Computed values

r²SCAN gives monoclinic barium lanthanum silver oxide BaLaAgO3 in P21/m an energy above the hull (EAH) of 47 meV per atom, a cohesive energy Ec of 5.40 eV per atom and a crystal density of 5.85 g/cm3. r²SCAN+U gives triclinic scandium chromium vanadium oxide ScCrV2O6 in P1 an energy above the hull (EAH) of 34 meV per atom and a crystal density of 4.69 g/cm3. r²SCAN+rVV10 gives Mg3Al2Se6 in R3 an energy above the hull (EAH) of 49 meV per atom, a cohesive energy Ec of 3.87 eV per atom and a crystal density of 3.48 g/cm3. r²SCAN+rVV10 predicts that monoclinic lithium scandium bromide LiSc2Br6 in C2/c has an energy above the hull (EAH) of 18 meV per atom, a cohesive energy Ec of 3.93 eV per atom and a crystal density of 3.94 g/cm3. r²SCAN+rVV10 gives AgCl4F in C2/c an energy above the hull (EAH) of 138 meV per atom, a cohesive energy Ec of 2.00 eV per atom and a crystal density of 3.01 g/cm3. r²SCAN+rVV10 gives triclinic CsSbH2Br8 in P-1 an energy above the hull (EAH) of 36 meV per atom, a cohesive energy Ec of 2.35 eV per atom, a crystal density of 3.84 g/cm3 and an energy of formation including the spin-orbit interaction of -0.675 eV per atom. r²SCAN+U predicts that monoclinic calcium hafnium vanadium oxide Ca2HfVO6 in C2/m has an energy above the hull (EAH) of 40 meV per atom, a crystal density of 5.69 g/cm3 and an energy of formation including the spin-orbit interaction of -3.304 eV per atom. r²SCAN+rVV10 gives orthorhombic francium potassium hydride Fr3KH4 in Cmmm an energy above the hull (EAH) of 25 meV per atom, a crystal density of 4.87 g/cm3 and an energy of formation including the spin-orbit interaction of -0.227 eV per atom. r²SCAN+U gives monoclinic MnAlTeO6 in C2/c an energy above the hull (EAH) of 81 meV per atom, a crystal density of 5.47 g/cm3 and an energy of formation including the spin-orbit interaction of -1.983 eV per atom. r²SCAN predicts that trigonal strontium magnesium copper phosphide Sr3Mg2Cu2P4 in P-3m1 has an energy above the hull (EAH) of 11 meV per atom, a cohesive energy Ec of 3.78 eV per atom and a crystal density of 3.90 g/cm3. r²SCAN+rVV10 gives trigonal rubidium potassium neptunium bromide RbKNpBr6 in P-31c an energy above the hull (EAH) of 50 meV per atom, a cohesive energy Ec of 3.54 eV per atom, a crystal density of 3.88 g/cm3 and an energy of formation including the spin-orbit interaction of -1.805 eV per atom. r²SCAN predicts that CuGaGeS4 in I-4 has an energy above the hull (EAH) of 2 meV per atom, a cohesive energy Ec of 3.78 eV per atom and a crystal density of 3.93 g/cm3. In experiments on CuGaGeS4 (tetragonal), the density is 3.88 g/cm³ (calculated from lattice parameters, X-ray). r²SCAN+rVV10 predicts that monoclinic sodium zinc bromide Na4ZnBr6 in Cc has an energy above the hull (EAH) of 60 meV per atom, a cohesive energy Ec of 2.90 eV per atom and a crystal density of 3.19 g/cm3. r²SCAN+rVV10 predicts that monoclinic thallium terbium yttrium telluride Tl3TbY2Te6 in C2/m (remark: 4f levels left out) has an energy above the hull (EAH) of 0.0 meV per atom, a crystal density of 6.96 g/cm3 and an energy of formation including the spin-orbit interaction of -1.207 eV per atom. r²SCAN+U predicts that β-BaV2(P2O7)2 has an energy above the hull (EAH) of 0.0 meV per atom and a crystal density of 3.41 g/cm3. r²SCAN+rVV10 gives monoclinic lead tungsten oxide Pb3WO6 in P21/c an energy above the hull (EAH) of 45 meV per atom, a cohesive energy Ec of 5.22 eV per atom, a crystal density of 8.82 g/cm3 and an energy of formation including the spin-orbit interaction of -1.658 eV per atom.